DFT results

At the r²SCAN+U level, Ti₈K₂O₁₇ [C2/m, monoclinic] shows a unit cell volume of 713.9 Å³ and a number of atoms in the cell of 54.
According to r²SCAN, Sn₆IrRu [P4/n, tetragonal] has a unit cell volume of 1437 Å³ and a number of atoms in the cell of 64.
At the r²SCAN level, Ir₆W₅V [Immm, orthorhombic] shows a unit cell volume (Z = 2) of 352.6 Å³.
According to r²SCAN+U, FeCaF₆ [P1̄, triclinic] has a unit cell volume of 110.4 Å³ and a number of atoms in the cell of 8.
At the SG4 level, Ni₂V [I4/mmm, tetragonal] shows a unit cell volume (6 atoms) of 67.31 Å³.
According to r²SCAN, face-centered cubic Co has a unit cell volume of 43.44 Å³ and a number of atoms in the cell of 4.
At the r²SCAN level, Ga₂FeHf₆ [P6̄2m, hexagonal] shows a unit cell volume (9 atoms) of 172.5 Å³ and a volume per atom of 19.17 Å³.
According to r²SCAN, ordered Ba₀.₅Ca₀.₅Ag₂ [P6/mmm, hexagonal] has a unit cell volume (6 atoms) of 158.6 Å³ and a volume per atom of 26.43 Å³.